Simulation summary

| compound | space group | theory | remark | result |
|---|---|---|---|---|
| WZnSe4 | C2/c, No. 15 | rVV10 | - | conventional cell volume 622.3 Å³; number of formula units Z 4; volume per atom 25.93 Å³ |
| K2AlBZrO6 | R3m | RPBE | - | conventional cell volume (hexagonal axes, 33 atoms) 508.9 Å³ |
| SnGe2O6 | P-31m, No. 162 | r2SCAN | - | conventional cell volume (9 atoms) 90.99 Å³ |
| Ga4Sb2AsP | P-42m, No. 111 | LDA | - | conventional cell volume 193.8 Å³; number of formula units Z 1 |
| V2BiTaO10 | Amm2, No. 38 | PBEsol+U | - | conventional cell volume (28 atoms) 442.9 Å³ |
| Nb3BiLi12O16 | R3m, No. 160 | r2SCAN | - | conventional cell volume (hexagonal axes, 96 atoms) 912.0 Å³ |
| Na2HgO2 | I4/mmm | r2SCAN | - | conventional cell volume (10 atoms) 151.7 Å³; volume per atom 15.17 Å³ |
| V2NiN3 | P63/mcm, No. 193 | r2SCAN | - | conventional cell volume 206.4 Å³; number of formula units Z 4 |
| CrRb2Se2 | Immm, No. 71 | HSE06 | - | conventional cell volume (Z = 2) 311.8 Å³ |
| SiSn | Pmma | PET-MAD-S 1.6 (machine-learned potential) | - | conventional cell volume 108.1 Å³; number of atoms in the cell 4; volume per atom 27.02 Å³ |
| Bi4In3Al | P-43m, No. 215 | PBEsol | - | conventional cell volume 299.0 Å³; number of formula units Z 1 |
| NiPtFe4 | Pmmm, No. 47 | r2SCAN | doubtful: it relaxed to a cell whose proportions differ from the given one's by over 8% | conventional cell volume (Z = 1) 74.93 Å³ |
| TiHf5C4N2 | C2/m, No. 12 | r2SCAN | - | conventional cell volume 283.6 Å³; number of atoms in the cell 24 |
| PdCl2 | Pnnm, No. 58 | PBE | - | conventional cell volume (Z = 2) 193.4 Å³; volume per atom 32.24 Å³ |
| LaOCl | P4/nmm, No. 129 | PBEsol | - | conventional cell volume 113.3 Å³; number of atoms in the cell 6 |
| Bi3Sc4Se | Cmmm, No. 65 | r2SCAN | - | conventional cell volume (16 atoms) 407.2 Å³ |